Calculated properties

Cs2CaMgP2 (P-4m2) was studied in DFT (PBEsol), where its lowest optical phonon at the zone centre (negative if imaginary) equals 54.73 cm⁻¹, its mean electronic relative permittivity equals 6.473, its mean lattice thermal conductivity at 300 K equals 1.495 W/(m K), its lattice thermal conductivity across the c axis at 300 K equals 1.835 W/(m K), its lattice thermal conductivity along the c axis at 300 K equals 0.816 W/(m K) and its mean lattice thermal conductivity at 300 K with a single isotope of each element equals 1.504 W/(m K).
Within r2SCAN meta-GGA, hexagonal MoSi₂ is found to have a lowest optical phonon at the zone centre (negative if imaginary) of 199.4 cm⁻¹.
A two-dimensional structure of Hf₂S₃Se (Pm) (2L) was studied in PET-OMAD-S+D3(BJ) (machine-learned potential), where its cleavage energy equals 0.70 J/m2.
Ti₂Co₃Ir₃ (Pmmm) was studied in r2SCAN meta-GGA, where its elastic constant (C44) equals 148 GPa, its elastic constant (C55) equals 167 GPa and its elastic constant (C66) equals 194 GPa.
Within r²SCAN+U, CeU₂O₆ (Immm) is found to have a states at the Fermi level per eV per atom of its element (Ce 5d) of 0.009, a states at the Fermi level per eV per atom of its element (Ce 4f) of 0.79, a states at the Fermi level per eV per atom of its element (U 6d) of 0.008, a states at the Fermi level per eV per atom of its element (U 5f) of 0.57 and a states at the Fermi level per eV per atom of its element (O 2p) of 0.036.
Within r²SCAN+U, TlNpPuO₆ (C2/m) is found to have a volume of 19.3 Å³/atom.
Within r²SCAN shifted to the HSE06 gap, SrIrTeO₆ (P3̄1c) is found to have a refractive index at long wavelengths of 2.16, an electronic permittivity of 4.68, a refractive index at 589 nm of 2.02, a birefringence at long wavelengths of 0.391, a birefringence at 589 nm of 0.418 and an onset of direct absorption at 1 per μm of 1.81 eV.
Within r2SCAN meta-GGA, NaSmP₄O₁₂ (P2₁/c) is found to have a mean Bader charge (Na) of 0.91 e, a mean Bader charge (Sm) of 2.40 e, a mean Bader charge (P) of 3.88 e and a mean Bader charge (O) of -1.57 e.
Within HSE06 hybrid DFT, ZrTi₂Ga₄ (I4/mmm) (remark: doubtful: it includes the strain energy of another functional's geometry) is found to have a formation energy of -0.59 eV/atom.
MgZrRhIn (F4̄3m) was studied in sX-LDA, where its calculated band gap equals 0.36 eV.
Within r2SCAN meta-GGA, Sr₃Ga₉Al₂ (Immm) is found to have a plasma frequency of 4.95 eV, a rms Fermi velocity of 7.69 ×10⁵ m/s, a resistivity times mean free path of 16.5 ×10⁻¹⁶ Ω m², a lowest plasma frequency of 4.58 eV, a highest plasma frequency of 5.31 eV and a resistivity times mean free path along best axis of 15.5 ×10⁻¹⁶ Ω m².
C₆H₁₁NO₅ (P1) was studied in PBE0, where its calculated band gap equals 7.39 eV.
Within MVS, GeSi₃ (P4̄m2) (at 1 GPa) is found to have a calculated smallest direct gap of 0.999 eV.
Within r2SCAN meta-GGA, La₂₇CrIr₁₇ (P1) is found to have a formation energy of -0.68 eV/atom.
Within r²SCAN+rVV10 with HSE06 band edges, the AgCl(110)/CaSO₄(001) interface is found to have a valence offset (film less substrate) of 1.89 eV and a conduction offset (film less substrate) of -3.97 eV.
Within r2SCAN meta-GGA, V3InC (Cmcm) is found to have an elastic constant (C44) of 75.0 GPa, an elastic constant (C55) of 89.2 GPa and an elastic constant (C66) of 89.2 GPa.
Within r²SCAN+rVV10, NiIn₂Se₄ (P1) is found to have a mean phonon frequency (Ni) of 169 cm-1, a mean phonon frequency (In) of 123 cm-1 and a mean phonon frequency (Se) of 145 cm-1.
SrLa₄Te₅ (C2/m) was studied in r²SCAN+rVV10, where its nearest neighbours (La–Te) equals 3.17 Å and its nearest neighbours (Sr–Te) equals 3.24 Å.
Hf3Mn2Ga6 (Pmmn) was studied in r2SCAN meta-GGA, where its electrons per atom (filled shells, Ga 4p) equals 2.3 and its band centre from the Fermi level (filled shells, Ga 4p) equals -3.54 eV.
AlInP₂(001) [zincblende (100)] covered by CoSn(101̄0) was studied in r²SCAN+rVV10 with HSE06 band edges (remark: this method failed a lab check: a barrier's change between two metals on one substrate), where its electron barrier equals 1.26 eV and its hole barrier equals 0.93 eV.
Within r²SCAN+rVV10, TlCaInSe₃ (Cmcm) is found to have an energy above hull of 74 meV/atom, a cohesive energy of 3.70 eV/atom, a density of 5.68 g/cm³ and a formation energy with spin-orbit coupling of -1.123 eV/atom.
The (010) surface of MgMo3S4 (P-1) (ending in S over S and Mg) was studied in r2SCAN meta-GGA, where its surface energy equals 0.37 J/m2.
wurtzite InP was studied in HSE06 + spin-orbit coupling, where its undoped Seebeck coefficient with scattering by density of states (900 K) equals -812 μV/K.
β-Al0.5In0.25Ga1.25O3/β-Al1.25In0.25Ga0.5O3 on β-Ga2O3(010) was studied in a dielectric-dependent hybrid + spin-orbit coupling, where its electron barrier from the first layer into the second equals 0.524 eV, its calculated first layer's gap equals 5.172 eV and its calculated second layer's gap equals 5.919 eV.
Within r2SCAN meta-GGA, Pd3PtB (Immm) is found to have a resistivity times mean free path along worst axis of 15.4 ×10⁻¹⁶ Ω m².
Within r2SCAN meta-GGA, Ta₃NbP₄ (Imm2) is found to have a density of states within about 0.4 eV of the Fermi level of 0.197 states/eV per atom.
BaSr₂TeO₆ (P2₁/c) was studied in r2SCAN meta-GGA, where its nearest neighbours (Te–O) equals 1.93 Å, its nearest neighbours (Sr–O) equals 2.50 Å and its nearest neighbours (Ba–O) equals 2.53 Å.
Mo₅O₁₂F₃ (P1) was studied in r²SCAN+U shifted to the HSE06 gap, where its calculated onset above band gap equals 0.35 eV, its onset of direct absorption at 10 per μm equals 0.68 eV, its direct absorption at 589 nm equals 11 per μm and its efficiency of an ideal solar cell 0.5 μm thick by direct absorption equals 2.3 %.
RuO2F (Pnna) was studied in r2SCAN meta-GGA, where its electron mass (along a) equals 3.8 m_e, its electron mass (along b) equals 5.4 m_e and its electron mass (along c) equals 44 m_e.
Within r²SCAN+rVV10 with HSE06 band edges, Ni(111)/Ti-terminated orthorhombic perovskite-type CaTiO₃(010) is found to have an electron barrier of 0.60 eV.
Within r²SCAN with HSE06 band edges, Y at the Cd position (Y_Cd) in Ag₂CdO₄ (I4₁/a) (at the chemical potentials of the host's decomposition phases) (remark: further charges may be stable) is found to have a formation energy with Fermi level at valence band top (charge +1) of -1.96 eV.
ZnGa8Al6 (P-3) was studied in r2SCAN meta-GGA, where its unscreened plasma energy of free electrons equals 6.74 eV, its least unscreened plasma energy over polarisations equals 6.04 eV, its lowest plasmon equals 14.12 eV, its plasmonic quality −ε1/ε2 at 633 nm equals 1.2, its sunlight absorbed by an opaque piece equals 16 % and its daylight through a 10 nm film equals 11 %.